First-principles data

* hexagonal La7Rh3 (P63mc): r2SCAN meta-GGA superconducting gap parameter Δ 0.58 meV, relative variation of the superconducting energy gap Δ 16 %, superconducting London penetration depth 140 nm, superconducting coherence length 41 nm, electronic heat capacity coefficient renormalised by electron-phonon coupling 42 mJ/(K² mol of formula units), electronic density of states N(EF) for both spin directions 0.96 per eV per atom
* Hf2NbTe2 (I4/mmm): r2SCAN meta-GGA superconducting gap parameter Δ 0.024 meV, superconducting London penetration depth 66 nm, superconducting coherence length 3300 nm, electronic heat capacity coefficient renormalised by electron-phonon coupling 7.2 mJ/(K² mol of formula units), electronic density of states N(EF) for both spin directions 0.45 per eV per atom, plasma frequency ωp 3.5 eV
* hexagonal BaMg6Ag4 (P-6m2): r2SCAN meta-GGA superconducting gap parameter Δ 0.075 meV, superconducting London penetration depth 52 nm, superconducting coherence length 1000 nm, electronic heat capacity coefficient renormalised by electron-phonon coupling 24 mJ/(K² mol of formula units), electronic density of states N(EF) for both spin directions 0.64 per eV per atom, plasma frequency ωp 4.6 eV
* cubic AlTi3N4 (Pm-3m): r2SCAN meta-GGA superconducting gap parameter Δ 1.5 meV, relative variation of the superconducting energy gap Δ 96 %, superconducting London penetration depth 39 nm, superconducting coherence length 52 nm, electronic heat capacity coefficient renormalised by electron-phonon coupling 12 mJ/(K² mol of formula units), electronic density of states N(EF) for both spin directions 0.37 per eV per atom
* tetragonal Zr2IrSi2 (P4/mbm): r2SCAN meta-GGA superconducting gap parameter Δ 0.018 meV, superconducting London penetration depth 100 nm, superconducting coherence length 2300 nm, electronic heat capacity coefficient renormalised by electron-phonon coupling 7.4 mJ/(K² mol of formula units), electronic density of states N(EF) for both spin directions 0.46 per eV per atom, plasma frequency ωp 2.3 eV
* HfTa2C3 (Immm): r2SCAN meta-GGA superconducting gap parameter Δ 0.80 meV, relative variation of the superconducting energy gap Δ 29 %, superconducting London penetration depth 37 nm, superconducting coherence length 140 nm, electronic heat capacity coefficient renormalised by electron-phonon coupling 6.1 mJ/(K² mol of formula units), electronic density of states N(EF) for both spin directions 0.26 per eV per atom
* orthorhombic SrPdIn4 (Cmcm): r2SCAN meta-GGA superconducting gap parameter Δ 0.040 meV, superconducting London penetration depth 47 nm, superconducting coherence length 3000 nm, electronic heat capacity coefficient renormalised by electron-phonon coupling 7.2 mJ/(K² mol of formula units), electronic density of states N(EF) for both spin directions 0.36 per eV per atom, plasma frequency ωp 5.0 eV
* Sr10Si10O (Immm): r2SCAN meta-GGA superconducting gap parameter Δ 1.6 meV, relative variation of the superconducting energy gap Δ 83 %, superconducting London penetration depth 180 nm, superconducting coherence length 19 nm, electronic heat capacity coefficient renormalised by electron-phonon coupling 31 mJ/(K² mol of formula units), electronic density of states N(EF) for both spin directions 0.28 per eV per atom
* monoclinic Zr7P4 (C2/m): DFT (PBEsol) superconducting gap parameter Δ 0.034 meV, superconducting London penetration depth 110 nm, superconducting coherence length 980 nm, electronic heat capacity coefficient renormalised by electron-phonon coupling 21 mJ/(K² mol of formula units), electronic density of states N(EF) for both spin directions 0.59 per eV per atom, plasma frequency ωp 2.0 eV
* tetragonal Ti2Ta2In (I4/mmm): r2SCAN meta-GGA superconducting gap parameter Δ 0.22 meV, relative variation of the superconducting energy gap Δ 71 %, superconducting London penetration depth 55 nm, superconducting coherence length 240 nm, electronic heat capacity coefficient renormalised by electron-phonon coupling 16 mJ/(K² mol of formula units), electronic density of states N(EF) for both spin directions 0.90 per eV per atom
* tetragonal Y2Au2In (P4/mbm): r2SCAN meta-GGA superconducting gap parameter Δ 0.19 meV, relative variation of the superconducting energy gap Δ 73 %, superconducting London penetration depth 62 nm, superconducting coherence length 320 nm, electronic heat capacity coefficient renormalised by electron-phonon coupling 13 mJ/(K² mol of formula units), electronic density of states N(EF) for both spin directions 0.70 per eV per atom